Compound	Space group	Theory	Result
potassium calcium chromium oxide (KCaCrO4)	P2_1/m	r2SCAN+U shifted to the HSE06 gap	refractive index n for 589 nm light polarised almost normal to the a–b plane 1.82; nb(589 nm) 1.82; index of refraction at 589 nm along a principal axis tilted 5° from a 1.88
thallium zinc tin bromide (Tl2ZnSnBr6)	R-3	r2SCAN+rVV10 shifted to the HSE06 gap	n(E ⊥ c) at 589 nm 2.48; refractive index nc at 589 nm 2.37
C17H14ClFN2O	P-1	r2SCAN+rVV10 shifted to the HSE06 gap	n(589 nm) at 42° from the b axis 1.73; n(589 nm) at 49° from the b axis 1.77; 589 nm refractive index for polarization 43° off the c-axis 2.14
C14H14Br4O5	P-1	r2SCAN+rVV10 shifted to the HSE06 gap	index of refraction at 589 nm along a principal axis tilted 3° from a 1.58; n(589 nm) at 37° from the b axis 1.93; 589 nm refractive index for polarization 25° off the c-axis 1.99